Calculated properties

Compound; Space group; Case; Functional; Remark; Result
Y2Pt4SnSi3; P-4m2, #115; -; r²SCAN; -; calculated band gap 0.00 eV
Mn2Pu3N6; I4/mmm; -; r²SCAN; -; magnetic moment 0.10 μB per atom
RbIn4Br5; I4/m; -; r²SCAN+rVV10 shifted to the HSE06 gap; -; "long-wavelength limit of the optical refractive index n_∞ 2.26; electronic dielectric constant 5.11; real part of the complex refractive index at 589 nm 2.53; birefringence Δn at long wavelengths 0.040; birefringence Δn at 589 nm 0.119; lowest photon energy with direct absorption coefficient α_dir ≥ 1 μm⁻¹ 2.26 eV"
Pa4VO10; R-3m, #166; -; r²SCAN; -; DOS at E_F with SOC 0.74 per eV per atom
La5W2O12; C2/m, #12; -; r²SCAN+U; -; "W-projected spin moment magnitude from a calculation with spin-orbit coupling 0.18 Bohr magnetons; spin contribution to the total magnetic moment with SOC 0.98 μB per formula unit"
Na2CaGe; Pmmn; -; r²SCAN; -; "energy above hull (E_hull) 69 meV atom⁻¹; cohesion energy 2.34 eV atom⁻¹; theoretical density 2.49 g cm⁻³"
NbRuSi; P-6m2, #187; -; MS1; -; mean atomic volume 14.7 Å^3/atom
Ba2CuAu; Pmc21; -; r²SCAN; -; electronic DOS at the Fermi energy 0.62 per eV per atom
FePd4PtP; P4/mmm, #123; -; r²SCAN + SOC; -; "m_L(Pd) with spins along the c direction 0.009 Bohr magnetons; Pd orbital moment for magnetization along the a axis 0.006 Bohr magnetons"
BaMn2As2; I4/mmm, #139; -; r²SCAN; -; formation energy per atom -0.99 eV atom⁻¹
AgMg2AlTe4; I-42m; (001) surface, ending in half a plane of Mg over 2 Te; r²SCAN+rVV10; -; surface energy per unit area 0.53 J m⁻²
SrCdSn2O6; R3; -; HSE06; -; calculated band gap 3.32 eV
Y2CS; P63/mmc, #194; (11-20) facet, 3.7 Å thick; LDA; -; surface electron affinity χ 2.55 eV
FrAg(NO3)2; C2/m, #12; -; r²SCAN; -; "main component V_zz of the EFG tensor at Fr -11.2 ×10²¹ V/m²; EFG asymmetry parameter η at the Fr site 0.70; main component V_zz of the EFG tensor at Ag 8.28 ×10²¹ V/m²; EFG asymmetry parameter η at the Ag site 0.97"
AgMnSeF2; P4/mmm, #123; -; r²SCAN; -; "main component V_zz of the EFG tensor at Se -9.31 ×10²¹ V/m²; EFG asymmetry parameter η at the Se site 0.00; main component V_zz of the EFG tensor at F 12.4 ×10²¹ V/m²; EFG asymmetry parameter η at the F site 0.07"
CsBa2Mo2ReO12; C2/c, #15; -; r²SCAN; -; formation energy per atom -2.51 eV atom⁻¹
Sr4CeHfO8; P2/m, #10; -; r²SCAN; -; mean atomic volume 15.6 Å^3/atom
Y2C3N6; C2/m, #12; (001)-plane biaxial strain: -3%; PET-OMAD-S (machine-learned potential); -; softest optical mode frequency at q = 0 (negative if unstable) 112.4 cm⁻¹
MgCrO3; Pnma, #62; -; r²SCAN+U shifted to the HSE06 gap; -; "long-wavelength limit of the optical refractive index n_∞ 3.01; electronic dielectric constant 9.04; real part of the complex refractive index at 589 nm 3.46; birefringence Δn at long wavelengths 0.461; birefringence Δn at 589 nm 1.390; lowest photon energy with direct absorption coefficient α_dir ≥ 1 μm⁻¹ 1.82 eV"
Mg2Rh4Ga3; C2/m, #12; -; r²SCAN; -; "real part of the dielectric function at 633 nm 0.34; ε_2 at 633 nm 19"
LiSbTe2; P4mm, #99; -; BEEF-vdW; -; softest optical mode frequency at q = 0 (negative if unstable) -50.88 cm⁻¹
Sr4Nb2O9; P1, #1; -; r²SCAN; -; calculated band gap 3.66 eV
BaV2P2; I4/mmm; -; r²SCAN; -; "main component V_zz of the EFG tensor at Ba -12.9 ×10²¹ V/m²; EFG asymmetry parameter η at the Ba site 0.05; magnitude of the Ba quadrupole coupling constant 73.7 MHz; Ba NQR frequency ν_NQR (highest line) 36.9 MHz; main component V_zz of the EFG tensor at V 1.88 ×10²¹ V/m²; EFG asymmetry parameter η at the V site 0.62"
V4SbTe8; F-43m, #216; -; r²SCAN+rVV10; -; "net magnetization 0.25 T; spin polarization at E_F 86 %"
Sn3AsTeSe; P21/m, #11; -; r²SCAN+rVV10; -; "ε_2^inter(3 eV) 21; ε_2^inter(5 eV) 7.0"
Sr3Pd2Au2Ge4; Immm; -; r²SCAN; -; formation energy per atom -0.67 eV atom⁻¹
SiGe(110) (F-43m) on Sb2Se3(101) (Pnma); -; -; r²SCAN+rVV10 with HSE06 band edges; -; "VBO (SiGe relative to Sb2Se3) 0.67 eV; CBO (SiGe relative to Sb2Se3) 0.34 eV"
Ta4MoC4; I4/m; -; PBEsol; -; bulk elastic modulus 299 GPa
Sc4Zr5; I4/mmm; -; r²SCAN; -; "plasma frequency 2.93 eV; RMS Fermi velocity 2.35 ×10⁵ m/s; resistivity–mean free path product (ρλ) 15.0 ×10⁻¹⁶ Ω m²; lowest free-carrier plasma energy 2.66 eV; ħω_p (max) 3.05 eV; figure of merit ρλ along the optimal transport axis 14.5 ×10⁻¹⁶ Ω m²"
MgAg2Zn2; P4/mbm, #127; -; r²SCAN; -; "optical reflectivity R at 450 nm 76 %; optical reflectivity R at 550 nm 74 %; optical reflectivity R at 633 nm 72 %; optical reflectivity R at 650 nm 71 %"
Cd10SSe5Te4; P1, #1; iodine on the tellurium site (site 1 of 4), 1 out of 8; r²SCAN+D3(BJ)-ATM; doubtful: it includes the strain energy of another functional's geometry; substitutional energy 0.37 eV
3C-SiC; F-43m, #216; vanadium on the silicon site; HSE06; -; "ε(+1/0) − E_v 1.18 eV; E_c − ε(+1/0) 1.05 eV; ε(0/−1) − E_v 2.08 eV; E_c − ε(0/−1) 0.15 eV"